Calculated properties

Calculations on V3Mo (Cmcm) with PET-OMAD-S (machine-learned potential) yield a unit-cell volume of 215.6 Å³, a number of formula units Z of 4 and a volume per atom of 13.48 Å³.

Calculations on RbSi (No. 156) with r2SCAN+D3(BJ) yield a cell volume V (Z = 2) of 144.8 Å³.

Calculations on monoclinic UBr3F (#12) with r2SCAN+rVV10 yield a unit-cell volume of 566.6 Å³, a number of formula units Z of 4 and a volume per atom of 28.33 Å³.

With r²SCAN, we obtain for SrNiP (Cmce) a cell volume (24 atoms) of 491.0 Å³.

With GGA-PBE, we obtain for Lu2SiO4S (P4/nmm) a unit-cell volume of 238.2 Å³ and a number of atoms in the cell of 16.

With SevenNet-0 (machine-learned potential), we obtain for SnFe<sub>3</sub> (No. 225) a cell volume V (Z = 4) of 219.8 Å³.

With GGA-PBEsol, we obtain for cristobalite-type GeO<sub>2</sub> (No. 92) (remark: doubtful) a volume of the unit cell of 178.3 Å³ and a number of formula units Z of 4.

With MACE-MPA-0 (machine-learned potential), we obtain for CuPdRuNb (No. 47) a unit cell volume of 57.95 Å³ and a number of atoms in the cell of 4.